Computed values

When Ba2CuOsO6 (space group I4/mmm) is calculated with r2SCAN+U, the R(450 nm) is 28 %, the R(550 nm) is 23 %, the R(633 nm) is 21 % and the R(650 nm) is 21 %. We ran BLYP on Cd3ZnTe4 (space group P-4m2) and found that its E_f is -0.5 eV/atom. When Hf2Rh3Sn2 (space group R3m) is calculated with r²SCAN, the shear modulus is 60.1 GPa, the Young modulus is 161 GPa, the Poisson ratio (ν) is 0.34, the density is 11.6 g/cm³, the bulk modulus under hydrostatic loading is 170 GPa and the universal anisotropy index A^U is 0.40. When zinc-blende CdS (space group F-43m) (uniaxial strain ε = +1% along [110]) is calculated with EV93, the calculated smallest direct gap is 1.782 eV. Experiment gives unstrained CdS (sphalerite, F-43m) a band gap of 2.42 eV (298 K). When AlNi2Cu5 (space group C2/m) is calculated with r²SCAN, the mean Al-site bond distance (CN = 12) is 2.532 Å. We ran r²SCAN on PbMgSSe (space group R3m) (R3m ordered phase, 25% dissimilar pairs) and found that its directionally averaged hole effective mass (harmonic mean) is 0.307 m₀ and its total-energy difference E − E(ordered R-3m) is 1.289 meV atom⁻¹. We ran r2SCAN+rVV10 on La2ZnO4 (space group P2_1/c) (NSP calculation) and found that its V/N is 15 Å^3/atom. When Am(OH)2Cl (space group P2_1/m) is calculated with r²SCAN, the E_f is -2.0 eV/atom. When tetragonal Sn (100) grown on cubic Na (110) is calculated with r2SCAN+rVV10, the work of separation (WoS) is 0.905 J/m², the shortest nearest-neighbor distance across the interface is 3.17 Å and the contact potential difference Φ(Sn) − Φ(Na) is 1.12 eV. We ran r2SCAN+U on Sr12Fe8O27 (space group P-1) and found that its stiffness coefficient c45 is 0.0 GPa, its stiffness coefficient c46 is 0.0 GPa and its stiffness coefficient c56 is -0.1 GPa. We ran r2SCAN+U+rVV10 on Cs2KCr2Cl7 (space group I4/mmm) and found that its calculated E_g (insulating spin channel) is 5.50 eV. We ran r²SCAN on the (110) surface of MgCdZn2O4 (space group I-42m) (ending in O over 2 Zn, from the bulk band edges) and found that its surface ionisation energy is 6.4 eV. We ran r2SCAN with HSE06 band edges on interstitial H in TaPtGa (space group F-43m) and found that its free-to-bound emission linewidth at room temperature (hole capture in charge state -1) is 0.19 eV. We ran rev-vdW-DF2 on D022 VNi3 and found that its E_f is -0.3 eV/atom. We ran r2SCAN+rVV10 on the (001) surface of Ge4SeS3 (space group P-1) (ending in 2 Ge over 2 S) and found that its surface energy γ is 0.3 J/m². When MnInGaO4 (space group Imma) is calculated with HSE06, the largest absolute integrated magnetization in any Mn atomic sphere is 4.25 μB. We ran r²SCAN on Sr6CBi2 (space group Fm-3m) and found that its E_f is -0.6 eV/atom. We ran r²SCAN on Sr8In2Sn (space group Immm) and found that its E_f is -0.4 eV/atom. When In3Ga2AlN6 (space group Pmm2) is calculated with PBEsol, the transverse wave speed c_T in a polycrystalline solid is 3.444 km s⁻¹ and the Debye temperature derived from elastic moduli is 485.5 K. We ran r²SCAN on Nb4Mn6AuGa (space group P-3m1) and found that its V/N is 15 Å^3/atom. We ran r2SCAN + spin-orbit coupling on electron transport in Cs3CdCl5 (space group I4/mcm) and found that its maximum power factor per unit relaxation time (PF/τ) at room temperature is 3.0 ×10¹⁰ W/(m K² s), its maximum power factor per unit relaxation time (PF/τ) at 600 K is 7.8 ×10¹⁰ W/(m K² s) and its maximum power factor per unit relaxation time (PF/τ) at 900 K is 12 ×10¹⁰ W/(m K² s). We ran r²SCAN on Ta3WB4 (space group Pm) and found that its interband imaginary permittivity ε″ at 3 eV is 15 and its interband imaginary permittivity ε″ at 5 eV is 12. When La5Rh2Sn (space group I4/mcm) is calculated with r²SCAN, the number of 5s electrons per tin atom in filled states is 1.4, the barycentre of the filled part of the Sn 5s band referenced to the Fermi energy is -7.14 eV, the number of 5p electrons per tin atom in filled states is 3.0 and the barycentre of the filled part of the Sn 5p band referenced to the Fermi energy is -1.74 eV. We ran HSE06 on CsRbH2Cl4 (space group I422) and found that its calculated direct band gap is 6.80 eV and its calculated band gap in the presence of spin-orbit coupling is 6.75 eV.